First-principles data

## AgAu5Ga (P4/mmm, No. 123)
PET-OMAD-S (machine-learned potential) results
lowest optical phonon at the zone centre (negative if imaginary): 54.54 cm⁻¹

## KSnAs (P3m1)
r²SCAN results
lowest optical phonon at the zone centre (negative if imaginary): 90.26 cm⁻¹
mean lattice thermal conductivity at 300 K: 3.252 W/(m K)
lattice thermal conductivity across the c axis at 300 K: 3.897 W/(m K)
lattice thermal conductivity along the c axis at 300 K: 1.961 W/(m K)
mean lattice thermal conductivity at 300 K with a single isotope of each element: 3.300 W/(m K)

## AgAuTeY2 (P-6m2, No. 187), at 3 GPa
r²SCAN results
lowest optical phonon at the zone centre (negative if imaginary): 45.73 cm⁻¹

## CrF6 (R-3, No. 148), at 4 GPa
LDA results
lowest optical phonon at the zone centre (negative if imaginary): 144.3 cm⁻¹

## RuPdO2 (R-3m)
HSE06 results
lowest optical phonon at the zone centre (negative if imaginary): 139.4 cm⁻¹

## SbGa2NAs2 (Imm2)
PET-MAD-S 1.6 (machine-learned potential) results
remark: doubtful: it relaxed to a cell whose proportions differ from the given one's by over 8%
lowest optical phonon at the zone centre (negative if imaginary): 58.75 cm⁻¹

## AuLaO2 (R-3m, No. 166), +0.5% biaxial strain in the (0001) plane
r²SCAN results
lowest optical phonon at the zone centre (negative if imaginary): 81.67 cm⁻¹

## SrCdZn (P4/nmm)
r²SCAN results
lowest optical phonon at the zone centre (negative if imaginary): 69.80 cm⁻¹

## Heusler TiCo2Al (Fm-3m), +1.2% biaxial strain in the (001) plane
EAM (force field) results
lowest optical phonon at the zone centre (negative if imaginary): 170.0 cm⁻¹

## MgSSeZn (P-4m2, No. 115)
r²SCAN results
lowest optical phonon at the zone centre (negative if imaginary): 57.44 cm⁻¹
mean electronic relative permittivity: 4.888
long-wavelength refractive index (mean over directions): 2.211
birefringence (extraordinary less ordinary index): -0.033

## F6PbPd (R-3, No. 148)
HSE12s+SOC results
remark: doubtful: it relaxed to a cell whose proportions differ from the given one's by over 8%
lowest optical phonon at the zone centre (negative if imaginary): 34.15 cm⁻¹

## Cu3RbSe2 (P-3m1, No. 164)
PET-OMAD-S (machine-learned potential) results
lowest optical phonon at the zone centre (negative if imaginary): 50.28 cm⁻¹
mean lattice thermal conductivity at 300 K: 0.900 W/(m K)
lattice thermal conductivity across the c axis at 300 K: 1.032 W/(m K)
lattice thermal conductivity along the c axis at 300 K: 0.635 W/(m K)
mean lattice thermal conductivity at 300 K with a single isotope of each element: 0.902 W/(m K)

## 1T-S2Ti, +1.2% shear strain between [1-100] and [11-20]
r2SCAN+D3(BJ) results
lowest optical phonon at the zone centre (negative if imaginary): 137.4 cm⁻¹

## O4SiZn2-II, at 9 GPa
r²SCAN results
lowest optical phonon at the zone centre (negative if imaginary): 83.21 cm⁻¹
mean electronic relative permittivity: 3.213
long-wavelength refractive index (mean over directions): 1.793
birefringence (extraordinary less ordinary index): -0.020
experiment: O4SiZn2 (willemite, R-3) at ambient pressure: size of the birefringence = 0.03 (at 589 nm); O4SiZn2 (β) at ambient pressure: refractive index = 1.7 (at 589 nm, mean index)

## C2La2Ni (I4/mmm, No. 139)
HSE06 results
lowest optical phonon at the zone centre (negative if imaginary): 77.55 cm⁻¹

## Nb2Si2Zr (P4/mbm, No. 127)
PBEsol results
lowest optical phonon at the zone centre (negative if imaginary): 119.2 cm⁻¹
resistivity from phonons at 300 K (in the basal plane): 29.85 μΩ cm
resistivity from phonons at 300 K (along c): 20.42 μΩ cm
electron-phonon coupling constant λ: 0.197
electrons' mean free path at 300 K: 11.01 nm